DFT results

Compound & Space group & Functional & Remark & Result \\
\hline
V7Ge & I4/mmm & DFT (PBEsol) & - & cell volume (Z = 2) 209.2 Å³; volume per atom 13.07 Å³ \\
orthorhombic lead titanium oxide (PbTi2O6) & Pbcn, orthorhombic & r²SCAN+rVV10 & - & volume of the conventional unit cell 401.8 Å³; number of atoms in the cell 36 \\
Sr2RuSnO6 & I4/m & DFT (PBE) & - & unit cell volume (20 atoms) 264.0 Å³ \\
BaSrTi2O6 & Imm2 & rigid-ion Morse (force field) & doubtful & volume of the unit cell 249.2 Å³; number of atoms in the cell 20; volume per atom 12.46 Å³ \\
Cs2CuAuF8 & Immm & DFT (r2SCAN) & - & unit-cell volume 429.4 Å³; number of atoms in the cell 24; volume per atom 17.89 Å³ \\
trigonal BaP2V2O8 & P-3, trigonal & PBE+U & - & unit-cell volume (13 atoms) 212.4 Å³ \\
Pt3IrSi4 & Cm & PET-OMat-S (machine-learned potential) & - & conventional cell volume (32 atoms) 482.0 Å³; volume per atom 15.06 Å³ \\
Lu2ZrIn & P4/mmm & DFT (PBEsol) & - & unit-cell volume 97.77 Å³; number of atoms in the cell 4; volume per atom 24.44 Å³ \\
hexagonal VB2 & - & DFT (r2SCAN) & - & volume of the unit cell 23.25 Å³; number of atoms in the cell 3; volume per atom 7.750 Å³ \\
triclinic lithium nickel fluoride (LiNi2F5) & P-1, triclinic & DFT (PBE) & - & unit-cell volume 175.2 Å³; number of atoms in the cell 16; volume per atom 10.95 Å³ \\
orthorhombic KAlSTe & I212121, orthorhombic & PBEsol+D3(BJ) & doubtful: it relaxed to a cell whose proportions differ from the given one's by over 8% & volume of the unit cell (Z = 4) 457.8 Å³ \\
cubic actinium selenide (Ac3Se4) & I-43d, cubic & DFT (r2SCAN) & - & unit-cell volume 829.4 Å³; number of formula units Z 4 \\
trigonal yttrium magnesium copper phosphide (YMgCuP2) & P3m1, trigonal & r²SCAN+rVV10 & - & volume of the unit cell 93.65 Å³; number of atoms in the cell 5 \\
Sn4AlC2Se & P-6m2 & DFT (r2SCAN) & - & unit-cell volume (Z = 1) 149.9 Å³ \\
orthorhombic MnAl6 & - & DFT (r2SCAN) & - & unit cell volume (28 atoms) 417.2 Å³ \\
monoclinic Cr2Si2O7 & C2/m, monoclinic & r²SCAN+U & - & volume of the conventional unit cell 230.6 Å³; number of formula units Z 2 \\